Calculated properties

According to r2SCAN meta-GGA, a neutral O vacancy in Tb2Ru2O7 (space group Fd-3m) (site 48f at 0.41 0.12 0.12, O-rich) has an E_f (unrelaxed) of 4.69 eV and a ΔM_tot (excluding 4f moments) of 0.0 μB.
At the r2SCAN with HSE06 band edges level, Li_i in B1 KH shows an E(+/0) - E_VBM of 4.36 eV and an E_CBM - E(+/0) of 0.14 eV.
At the r2SCAN+rVV10 level, amorphous Si50B45Li5 oxide (remark: a learned potential made the glass; the cells have voids; this method failed its lab check; its conductivities tend to be low) shows a κAF(300 K) of 0.766 W m-1 K-1 and a 300 K thermal diffusivity of 0.449 mm²/s.
According to r2SCAN meta-GGA, TiNbZnIn (space group Pmmm) has an elastic stiffness C44 of 109 GPa, an elastic stiffness C55 of 106 GPa and an elastic stiffness C66 of 79.7 GPa.
According to r2SCAN+rVV10, C4H11NO2S (space group Pmn2_1) has a nearest-neighbour bond length d(H–N) of 1.02 Å, a nearest-neighbour bond length d(C–H) of 1.09 Å, a nearest-neighbour bond length d(O–S) of 1.45 Å and a shortest C–C bond length of 1.52 Å.
At the r2SCAN meta-GGA level, LuTi2Mn3 (space group P4/mmm) (remark: doubtful) shows a V/N of 17.2 A^3/atom.
According to r2SCAN with HSE06's shift, amorphous Si0.91Al0.09O0.22N1.16 (remark: a learned potential made the glass) has a computed Tauc-plot optical bandgap of 4.521 eV and a refractive index n at λ = 633 nm of 1.966.
At the r2SCAN+U level, Li4PbCoO6 (space group C2) shows a V/N of 9.5 A^3/atom.
According to r2SCAN with HSE06 band edges, Hf_Ba in BaHf2O5 (space group C2/m) (4i site at (0.15, 0, 0.5)) (remark: further charges may be stable) has an E(2+/+) - E_VBM of 4.27 eV and an E_CBM - E(2+/+) of 0.84 eV.
According to r2SCAN meta-GGA, the (110) surface of U2Pt2In (space group P4/mbm) (ending in Pt over U2Pt2) has a work function of 4.13 eV.
At the r2SCAN with HSE06 band edges level, silicon(001) covered by cobalt disilicide, with interfacial Te (remark: this method failed its lab check) shows an electron injection barrier of 0.53 eV and a hole injection barrier of 0.59 eV.
At the WC level, ZnScInSSe3 (space group P1) shows a V/N of 25.8 A^3/atom.
According to HSE06 with spin–orbit coupling, mobile holes (h⁺) in La3WN5 (space group I4/mcm) has a Seebeck coefficient S at T = 600 K and doping concentration 1e+18 cm⁻³ of 742 μV K⁻¹, a Seebeck coefficient S at T = 600 K and doping concentration 1e+19 cm⁻³ of 544 μV K⁻¹, a Seebeck coefficient S at T = 600 K and doping concentration 1e+20 cm⁻³ of 346 μV K⁻¹ and a Seebeck coefficient S at T = 600 K and doping concentration 1e+21 cm⁻³ of 155 μV K⁻¹.
According to r2SCAN+rVV10, Y4PtAsTe2 (space group P2/m) has a shear modulus of 35.6 GPa, an elastic modulus of 91.5 GPa, a negative ratio of transverse to axial strain of 0.28, a crystallographic density Dx of 6.80 g/cm³, a modulus of hydrostatic compression of 70.4 GPa and a universal anisotropic index of 0.99.
According to GFN1-xTB (tight binding), GaAl2PAs2 (space group P3m1) (+2.4% biaxial strain in the (0001) plane) has a V/N of 22.9 A^3/atom.
According to r2SCAN meta-GGA, BaCdZnBi2 (space group Cmc2_1) has a crystallographic density Dx of 7.615 g/cm³, an average nearest-neighbor distance of 3.004 Å, a unit cell dimension a of 4.592 Å, a lattice parameter b of 19.24 Å, a lattice parameter c of 7.238 Å and a ⟨dNN⟩ (Cd site, 7-fold coordination) of 3.233 Å.
According to DFT (PBEsol), Ru2PtAl3 (space group Cmmm) (remark: doubtful: the average over energy may be far from the value at the Fermi level itself, and can even change the other way) has a density of electronic states g(E) within roughly 0.2 eV on either side of the Fermi level of 0.283 states/eV per atom.
At the r2SCAN with spin–orbit coupling level, SrGeO4H2 (space group I-42d) shows a valence-band spin splitting of 9 meV and a CB spin splitting of 0.00 meV.
At the r2SCAN+rVV10 level, C28H8F10S4 (space group P-1) shows a computed smallest direct band-gap energy Eg,dir of 1.47 eV.
According to r2SCAN+rVV10 shifted to the HSE06 gap, Pb3O2(SO4) (space group Cmcm) has an optical absorption edge at 1 μm⁻¹ (direct transitions only) of 4.11 eV, a computed absorption edge offset above Eg of 0.27 eV, an optical absorption edge at 10 μm⁻¹ (direct transitions only) of 4.87 eV, a direct contribution to the absorption coefficient at 589 nm of 0.00 per μm and an ideal solar cell efficiency η (thickness L = 0.5 μm, direct absorption) of 0.0 %.
At the r2SCAN+rVV10 with HSE06 band edges level, N_S in Ag2CdSiSe3S (space group Cm) (growth conditions most conducive to defect formation) shows a defect formation energy of the 0 charge state for EF at the valence band edge of 3.17 eV and a defect formation energy of the -1 charge state for EF at the valence band edge of 3.28 eV.
According to r2SCAN+D3(BJ), TlIn3H4Se4 (space group P1) (remark: doubtful: the result may have an error that comes from the set-up or the analysis) has a lowest optical phonon frequency at Γ (imaginary shown as negative) of -60.29 cm^-1.
According to r2SCAN meta-GGA, Hf2V4Si3C3 (space group C2/c) has a modulus of the V atomic spin moment with SO coupling of 0.20 μB.
According to r2SCAN+rVV10, the (111) surface of CuSiF6·4H2O (space group P2_1/c) (F termination above 2 H, from the bulk band edges) has a conduction band minimum below the vacuum level of 5.03 eV.